Calculated properties

## chalcopyrite CdGeP2
r²SCAN results
net magnetic moment: 0.00 μB/formula unit

## RhCu (P-6m2)
r²SCAN+rVV10 results
remark: doubtful; another spin order may be lower
net magnetic moment: 0.60 μB/formula unit